First-principles data

Formula & Space group & System & Functional & Sommerfeld coefficient [mJ/(mol K²)] \\
\hline
In1 Pd1 Pt1 Sc1 & F-43m & - & PBEsol+DMFT & 4.456 \\
Ga1 Ni3 Pt4 & I4/mmm & - & PBEsol+DMFT & 48.624 \\
NbAuAl2 & P4/mmm & -2% biaxial strain in the (100) plane & PBEsol+DMFT & 3.520 \\
Se1 V2 & P4/nmm & +2.4% [001] uniaxial strain & PBEsol+DMFT & 8.880 \\